First-principles data

PBE+D3(BJ) predicts that NbTaS3Se (Pm) has a unit cell volume of 234.1 Å³ and a number of formula units Z of 2. PET-OMAD-S (machine-learned potential) predicts that LaRhGa5 (P4/mmm) has a unit cell volume (7 atoms) of 130.9 Å³ and a volume per atom of 18.70 Å³. r2SCAN predicts that SrCa2TeO6 (P2_1) has a unit cell volume of 269.8 Å³, a number of formula units Z of 2 and a volume per atom of 13.49 Å³. r2SCAN predicts that Mg3As2 (Pbcn) has a unit cell volume of 444.2 Å³ and a number of formula units Z of 4.